Computed values

Task: estimate the DFT (r2SCAN) result for tetragonal intermetallic Y$_2$RhAg (P4/mmm).
Answer: cell volume per atom 21.9 Å³/atom

Task: estimate the DFT (r2SCAN) result for monoclinic calcium platinum nitride Ca$_6$Pt$_2$N (P2$_1$/c).
Answer: theoretical fundamental gap including spin–orbit effects 0.00 eV

Task: estimate the hybrid DFT (HSE06) result for rhombohedral scandium lutetium aluminum oxide Sc$_2$LuAlO$_6$ (R$\bar{3}$).
Answer: theoretical band gap 6.25 eV

Q: What does DD-r²SCANH give for monoclinic copper indium aluminum oxide Cu$_2$InAlO$_4$ (P2/m)?
A: The theoretical band gap is 2.91 eV.